The (10-10) facet of NiAs-type chromium monoantimonide (slab thickness = 13.9 Å) was studied in LDA (remark: doubtful: a reported test of magnetic order or of stability may not show what is said of it), where its spin polarisation near the Fermi level equals 38.83 %.
Within PBE+D3(BJ), an isolated sheet of Se4SnV in C2/m (2-layer) (remark: doubtful) is found to have a spin polarisation near the Fermi level of 46.60 %.